Calculated properties

According to r²SCAN, the (131) surface of YHf2ZrN5 (Cmcm) has a surface energy of 1.74 J/m².
At the r²SCAN level, the (10-14) surface of CrB2 (R-3m) shows a surface energy of 2.43 J/m².
According to r²SCAN+rVV10, a hexagonal Bi3In3Y10(11-22) slab (P-62m) has a surface energy of 1.15 J/m².
According to r²SCAN+rVV10, a tetragonal BiIn2Sb(110) slab (I-42d) (top layer BiIn2Sb, then BiIn2Sb) has a surface energy of 0.48 J/m².
At the r²SCAN level, a tetragonal ZnFe4V2Si(113) slab (P4/mmm) shows a surface energy of 2.40 J/m².
According to HSE, a tetragonal ordered Cd0.8Hg0.2Te(100) slab (I-4m2) (9.2 Å film) has a surface energy of 0.21 J/m².
According to r²SCAN, a cubic SnBi12O20(110) slab (I23) has a surface energy of 0.57 J/m².
According to r²SCAN, a cubic Ni6Zr3Si2(310) slab (Im-3m) has a surface energy of 2.38 J/m².
At the r²SCAN level, a hexagonal Bi2FeZr6(11-20) slab (P-62m) shows a surface energy of 1.30 J/m².
According to GGA-PBEsol, the (11-20) surface of InAl3As2Sb2 (R3m) (4.3 Å film) has a surface energy of 0.52 J/m².
At the r²SCAN+rVV10 level, a monoclinic Cd3Se2S(010) slab (Cc) shows a surface energy of 0.52 J/m².
At the MS-B86bl level, a tetragonal Al2Ir2La(100) slab (P4/nmm) (6.4 Å film) (remark: doubtful: it includes the strain energy of another functional's geometry) shows a surface energy of 1.62 J/m².